First-principles data

## tetragonal SrMg2PtZn (I4mm, No. 107)
DFT-r2SCAN results
unit-cell volume (Z = 2): 228.5 Å³

## cubic tricopper germanide (Pm-3m, No. 221)
DFT-r2SCAN results
cell volume: 49.56 Å³
number of formula units Z: 1

## HfAuIn (F-43m)
DFT-PBEsol results
unit cell volume (Z = 4): 261.0 Å³
volume per atom: 21.75 Å³

## monoclinic Cd2Hg3Se2TeS2 (Pm, No. 6)
Stillinger-Weber (force field) results
volume of the unit cell: 555.9 Å³
number of atoms in the cell: 20
volume per atom: 27.80 Å³

## cubic PaOs (Pm-3m, No. 221)
DFT-PBE results
unit-cell volume (2 atoms): 40.84 Å³
volume per atom: 20.42 Å³

## TiSnS3Te (P3m1)
DFT (LDA) results
unit cell volume: 128.2 Å³
number of atoms in the cell: 6

## monoclinic cobalt(II) pyrovanadate (C2/m, No. 12)
DFT-PBEsol results
cell volume: 251.8 Å³
number of atoms in the cell: 22

## monoclinic AuAsTe (P21/c, No. 14)
TM results
unit cell volume (12 atoms): 305.8 Å³